Computed values

| formula | symmetry | theory | remark | result |
|---|---|---|---|---|
| Li2Sr2Si5O13 | P-1 | r²SCAN | - | total spin moment per formula unit 0.00 μB |
| NbAg8Ge7Si8P24 | #8 | r²SCAN | - | net magnetic moment 0.00 μB/formula unit |
| CuMg3O4 (copper magnesium oxide) | #166 | GGA-PBEsol | another spin order may be lower | total spin moment per formula unit 1.00 μB |
| La17Al4V9N33 (lanthanum aluminum vanadium nitride) | #216 | r²SCAN | - | net magnetisation per formula unit 0.00 μB |
| Ta3Ni2Si | Fd-3m | r²SCAN | - | total magnetic moment 0.00 μB per formula unit |
| LiScVCl6 (lithium scandium vanadium chloride) | #163 | r2SCAN+U | - | M_tot 3.00 μB per formula unit |
| Heusler CeAg2In | - | r²SCAN | other calculations of this phase find no net moment | net magnetic moment 1.07 μB per formula unit |
| BaCuNpS4 (barium copper neptunium sulfide) | #11 | r²SCAN | - | net moment per formula unit 3.17 μB |
| LiCrIrO4 (lithium chromium iridium oxide) | #95 | PBE+U | - | net moment per formula unit 0.00 μB |
| TaV2S4Se2 | #156 | rev-vdW-DF2 | - | total spin moment per formula unit 1.57 μB |
| Zr3Ge4SbTe | Amm2 | r²SCAN | - | magnetic moment per formula unit 0.00 μB |
| L21-Ni2TiAl | - | PBE0 | - | total magnetic moment 0.69 μB/formula unit |
| Mg3IrO5 (magnesium iridium oxide) | #47 | r²SCAN | - | total magnetic moment 1.33 μB/formula unit |
| AuCu3-type NpGa3 | - | r²SCAN | - | net magnetic moment 0.00 μB/formula unit |
| Tl2Mo9S11 | R-3 | r²SCAN | - | total magnetic moment 1.22 μB/formula unit |
| Al2Th4N3 (aluminum thorium nitride) | #164 | GGA-PBEsol | - | total magnetic moment 0.00 μB per formula unit |
| CdNiCr3O8 (cadmium nickel chromium oxide) | #166 | r²SCAN | another spin order may be lower | magnetic moment 8.00 μB per formula unit |
| intermetallic TiCoNi2 | #123 | WC | - | total magnetic moment per formula unit 0.74 μB |
| YMn4Ga8 | I4/mmm | r²SCAN | - | total spin moment per formula unit 0.00 μB |
| Zr6CdZn | P4/mmm | GGA-PBEsol | - | magnetic moment 0.00 μB per formula unit |
| KCeSe4 (potassium cerium selenide) | #125 | r²SCAN | other calculations of this phase find no net moment | net moment per formula unit 1.00 μB |
| K8Tl3Ta2O6F9 | I4mm | r²SCAN | - | M_tot 0.00 μB per formula unit |
| alpha-Ga4GeO8 | #12 | HSE | - | net magnetic moment 0.00 μB/formula unit |
| Ra2AcNbO6 (radium actinium niobium oxide) | #12 | r²SCAN | - | net moment 0.00 μB/formula unit |
| intermetallic Ru2AgCuNi2 | #6 | GGA-PBEsol | another spin order may be lower | M_tot 2.15 μB per formula unit |
| Zr4AsTe5 | #12 | r²SCAN | - | net magnetic moment 0.00 μB/formula unit |
| Na5As2H | I41md | r²SCAN | - | net magnetic moment 0.00 μB per formula unit |
| V3NO7 | #160 | PBE+U | another spin order may be lower | magnetic moment 6.00 μB/formula unit |
| Li4CrO2F3 | #11 | r2SCAN+rVV10 | - | magnetic moment per formula unit 0.00 μB |
| Hf4N3 (hafnium nitride) | #160 | LDA | the magnetic order is undecided | magnetic moment 0.57 μB per formula unit |
| LaFeIrSi2 (lanthanum iron iridium silicide) | #119 | r²SCAN | - | net magnetic moment 0.00 μB/formula unit |
| Y3LuCo4C4 (yttrium lutetium cobalt carbide) | #121 | HSE | another spin order may be lower | magnetic moment 7.80 μB/formula unit |